Formula  Symmetry  System  Theory  Result
1T-germanium diiodide  -  +1.5% (0001) biaxial strain, out-of-plane dimension fixed  rVV10  minimum optical phonon frequency ω_min at the Γ point (imaginary modes negative) 53.73 1/cm
CaAgZnSn2  I-4m2  -  r²SCAN  plasma energy 4.59 eV; Fermi velocity v_F (rms) 9.92 ×10⁵ m/s; ρλ 23.7 ×10⁻¹⁶ Ω m²; plasma frequency along the direction where it is lowest 3.87 eV; largest principal plasma frequency 4.92 eV; ρ_0λ along the best axis 21.1 ×10⁻¹⁶ Ω m²
SSe3Sn2  -  sheet  HSE06@PBE  computed VBM–CBM gap 1.47 eV
CaF10Te2  C2/c, No. 15  -  r²SCAN+rVV10  hole mass 26° off [101] 3.6 m0; m*_h,b 5.3 m0; hole mass 5° off [10−1] 9.6 m0